First-principles data

Ac₅Os₂O₁₂ (space group C2/m, monoclinic) by r2SCAN => enthalpy of formation -2.8 eV per atom
Y₂AuGa₃ (space group P3m1, trigonal) by r2SCAN => Drude plasma energy ħΩ_p 2.34 eV, rms electron group velocity at EF 4.75 ×10⁵ m/s, ρ·λ 45.7 ×10⁻¹⁶ Ω m², lowest free-carrier plasma energy 1.44 eV, maximum plasma frequency 2.67 eV, ρλ product along the best axis 35.9 ×10⁻¹⁶ Ω m²
barium yttrium niobate (space group I4/m, tetragonal) by r2SCAN => electron effective mass m* 0.81 m_e
Sc3Ru2Zn (space group P-3m1) by r2SCAN => ε″ (interband, 0.5 eV) 97, ε″ (interband, 0.75 eV) 60, ε″ (interband, 1 eV) 45, ε″ (interband, 1.25 eV) 24, ε″ (interband, 1.5 eV) 17, ε″ (interband, 2 eV) 15